DFT results

According to HSE06 hybrid DFT, tetragonal CrTiSbO6 [No. 102] has a free path beyond which half of the heat is carried at 300 K by the Boltzmann equation in HSE06 of 97.7 nm, a share of the heat-carrying phonons' scattering that is by four-phonon collisions at 300 K by the Boltzmann equation in HSE06 of 2.8 % and a share of the lattice thermal conductivity in HSE06 at 300 K that is left in grains of 50 nm of 42.1 %.